DFT results

- amorphous Ta52Mo38Ni10 (at.%): r²SCAN (remark: a learned potential made the glass; some cells are partly ordered; this method failed its lab check) total thermal conductivity (100 K) 2.38 W/(m K), total thermal conductivity (150 K) 3.39 W/(m K), total thermal conductivity (200 K) 4.36 W/(m K), total thermal conductivity (250 K) 5.31 W/(m K), total thermal conductivity (400 K) 8.16 W/(m K), total thermal conductivity (500 K) 10.1 W/(m K)
- amorphous Cu58Si28P14: r²SCAN (remark: a learned potential made the glass; this method failed its lab check) total thermal conductivity (100 K) 1.49 W/(m K), total thermal conductivity (150 K) 2.14 W/(m K), total thermal conductivity (200 K) 2.75 W/(m K), total thermal conductivity (250 K) 3.33 W/(m K), total thermal conductivity (400 K) 5.00 W/(m K), total thermal conductivity (500 K) 6.10 W/(m K)